SrCaZnSbAs (Cmc21) by r2SCAN+rVV10 shifted to the HSE06 gap -> calculated absorption onset relative to the band gap 1.13 eV, E_onset (direct absorption, α = 10/μm) 2.25 eV, direct-transition absorption coefficient α(589 nm) 5.7 per μm, theoretical maximum power conversion efficiency of a 0.5 μm thick solar cell from direct absorption 7.5 %
YInI4 (C2/m, monoclinic) by r2SCAN+rVV10 shifted to the HSE06 gap -> calculated absorption onset relative to the band gap 0.82 eV, E_onset (direct absorption, α = 10/μm) 3.26 eV, direct-transition absorption coefficient α(589 nm) 0.28 per μm, theoretical maximum power conversion efficiency of a 0.5 μm thick solar cell from direct absorption 8.8 %
LaTaN3 (P21/c) by r2SCAN shifted to the HSE06 gap -> calculated absorption onset relative to the band gap 0.39 eV, E_onset (direct absorption, α = 10/μm) 2.39 eV, direct-transition absorption coefficient α(589 nm) 4.1 per μm, theoretical maximum power conversion efficiency of a 0.5 μm thick solar cell from direct absorption 20.0 %
La2PdO2 (I4/mmm, tetragonal) by r2SCAN shifted to the HSE06 gap -> calculated absorption onset relative to the band gap 0.17 eV, E_onset (direct absorption, α = 10/μm) 1.04 eV, theoretical maximum power conversion efficiency of a 0.5 μm thick solar cell from direct absorption 5.1 %